BaCa₃Te₄ [Cmmm] by BLYP => bulk modulus 37 GPa
BeGeAsP [I212121], at 600 K by DFT-r2SCAN => a-axis lattice thermal conductivity of a single 100 nm grain 8.7 W/mK, lattice thermal conductivity along the b axis within a single 100 nm grain 8.7 W/mK, phonon thermal conductivity in the c direction inside one 100 nm grain 7.4 W/mK
amorphous gallium-tellurium-sulfur (8 at.% Ga, 80 at.% Te and 12 at.% S) by r²SCAN+rVV10 (remark: a learned potential made the glass; the alloy has partly unmixed; its conductivities tend to be high) => Cahill-Pohl minimum thermal conductivity at 300 K 0.24 W/mK, Cahill–Pohl κ_min(T → ∞) 0.25 W/mK, vL 2.26 km s⁻¹, transverse acoustic velocity 1.20 km s⁻¹
amorphous arsenic-selenium-sulfur (10 at.% As, 76 at.% Se and 14 at.% S) by DFT-r2SCAN (remark: a learned potential made the glass) => static dielectric constant 8.600